First-principles data

Calculations on tetragonal BiSr2Ba2SbO in I4mm with r²SCAN+rVV10 (remark: without LO-TO splitting) yield an ω_max(Γ) of 256 1/cm.

With DFT-r2SCAN, we obtain for monoclinic SrRhP2O8 in C2/m (remark: has imaginary modes; without LO-TO splitting) an ω_max(Γ) of 1167 1/cm.

With SevenNet-0 (machine-learned potential), we obtain for hexagonal intermetallic VZn3 in P6_3/mmc (remark: without LO-TO splitting) an ω_max(Γ) of 195 1/cm.

With DFT-r2SCAN, we obtain for tetragonal beryllium zinc telluride (BeZn3Te4) in P-4m2 (remark: without LO-TO splitting) an ω_max(Γ) of 455 1/cm.

Calculations on monoclinic tungsten tantalum carbide (W2Ta2C3) in C2/m with DFT-r2SCAN (remark: without LO-TO splitting) yield an ω_max(Γ) of 726 1/cm.

Calculations on rhombohedral ScInB2O6 in R-3 with DFT-r2SCAN (remark: without LO-TO splitting) yield an ω_max(Γ) of 1237 1/cm.

Calculations on tetragonal intermetallic Ti10Mn8FeCo in I4/mmm with DFT-PBEsol (remark: without LO-TO splitting) yield an ω_max(Γ) of 349 1/cm.

Calculations on Sr2RuPdZn in Imm2 with MACE-MPA-0 (machine-learned potential) (remark: without LO-TO splitting) yield an ω_max(Γ) of 183 1/cm.